Simulation summary

compound	space group	method	result
Fe2Pd3Au3	Pmmm, orthorhombic	r2SCAN	Fermi-level density of states g(E_F) in the presence of SOC 0.37 per eV per atom
Y2Pd9Sn	P4/mmm, tetragonal	r2SCAN	Fermi-level density of states g(E_F) in the presence of SOC 0.34 per eV per atom
MgPt8In2	Immm, orthorhombic	r2SCAN	Fermi-level density of states g(E_F) in the presence of SOC 0.68 per eV per atom
BaCaAuSi3	Fmmm, orthorhombic	r2SCAN	Fermi-level density of states g(E_F) in the presence of SOC 0.15 per eV per atom
Li8Hg3	R-3m, rhombohedral	r2SCAN	Fermi-level density of states g(E_F) in the presence of SOC 0.37 per eV per atom
Y8IrGa2	C2/m, monoclinic	r2SCAN	Fermi-level density of states g(E_F) in the presence of SOC 0.66 per eV per atom
TlCu2O2(SeO4)2	C2/m, monoclinic	r2SCAN	Fermi-level density of states g(E_F) in the presence of SOC 0.07 per eV per atom
Ti5TaSn2	P-4m2	r2SCAN	Fermi-level density of states g(E_F) in the presence of SOC 0.98 per eV per atom
La3PtBi	Pnma, orthorhombic	r2SCAN+rVV10	Fermi-level density of states g(E_F) in the presence of SOC 0.77 per eV per atom
CoRh2Te6	C2/m	r2SCAN+rVV10	Fermi-level density of states g(E_F) in the presence of SOC 0.50 per eV per atom
Li3La2AlSn4	P-4m2, tetragonal	r2SCAN	Fermi-level density of states g(E_F) in the presence of SOC 0.09 per eV per atom
Sc12Co6Sb	Im-3, cubic	r2SCAN	Fermi-level density of states g(E_F) in the presence of SOC 0.52 per eV per atom
Y8SnGe3Te4	R-3m, rhombohedral	r2SCAN+rVV10	Fermi-level density of states g(E_F) in the presence of SOC 0.13 per eV per atom
Sc6P2Te3S	C2/m	r2SCAN	Fermi-level density of states g(E_F) in the presence of SOC 0.48 per eV per atom
HfAu8Zn2	C2/m, monoclinic	r2SCAN	Fermi-level density of states g(E_F) in the presence of SOC 0.28 per eV per atom
Ag6Sn	R-3m, rhombohedral	r2SCAN	Fermi-level density of states g(E_F) in the presence of SOC 0.26 per eV per atom
Ba3Au2Ga2	Immm, orthorhombic	r2SCAN	Fermi-level density of states g(E_F) in the presence of SOC 0.57 per eV per atom
Ru5Ir	P-62m, hexagonal	r2SCAN	Fermi-level density of states g(E_F) in the presence of SOC 0.72 per eV per atom; cohesive energy including spin-orbit coupling 6.19 eV atom⁻¹
CsScInTe3	P2_1/m, monoclinic	r2SCAN+rVV10	Fermi-level density of states g(E_F) in the presence of SOC 0.23 per eV per atom
Hf2NiGa3	Cm, monoclinic	r2SCAN	Fermi-level density of states g(E_F) in the presence of SOC 0.41 per eV per atom
Y6BiP3Se2	C2/m, monoclinic	r2SCAN	Fermi-level density of states g(E_F) in the presence of SOC 0.32 per eV per atom
SrMg3Au	P2_1/m, monoclinic	r2SCAN	Fermi-level density of states g(E_F) in the presence of SOC 0.50 per eV per atom
Sr2RhIrSn4	Amm2, orthorhombic	r2SCAN	Fermi-level density of states g(E_F) in the presence of SOC 0.43 per eV per atom
CoPt9Ga2	P4/mmm	r2SCAN	Fermi-level density of states g(E_F) in the presence of SOC 0.70 per eV per atom
InGaSn6	P4/mmm, tetragonal	r2SCAN	Fermi-level density of states g(E_F) in the presence of SOC 0.50 per eV per atom
Sc2Ir12Si7	P-6	r2SCAN	Fermi-level density of states g(E_F) in the presence of SOC 0.26 per eV per atom; cohesive energy including spin-orbit coupling 6.41 eV atom⁻¹
Mg3Pt5	Pbam, orthorhombic	r2SCAN	Fermi-level density of states g(E_F) in the presence of SOC 0.51 per eV per atom; cohesive energy including spin-orbit coupling 4.58 eV atom⁻¹
Sr2Mg3Ir2	C2/m, monoclinic	r2SCAN	Fermi-level density of states g(E_F) in the presence of SOC 0.43 per eV per atom
YThAl6	P-6m2, hexagonal	r2SCAN	Fermi-level density of states g(E_F) in the presence of SOC 0.17 per eV per atom
BaSrPdAu	Amm2, orthorhombic	r2SCAN	Fermi-level density of states g(E_F) in the presence of SOC 0.43 per eV per atom
Ca3HfPt4	P4/mmm, tetragonal	r2SCAN	Fermi-level density of states g(E_F) in the presence of SOC 0.43 per eV per atom; cohesive energy including spin-orbit coupling 5.06 eV atom⁻¹
ScCo2Sn2	Pmmn, orthorhombic	r2SCAN	Fermi-level density of states g(E_F) in the presence of SOC 0.54 per eV per atom